Computed values

formula & space group & case & functional & E_vac − E_CBM [eV] \\
\hline
In₂ZrI₆ & R3̄, no. 148 & free-standing 2D crystal, 1 layer & DFT-r2SCAN & 4.13 \\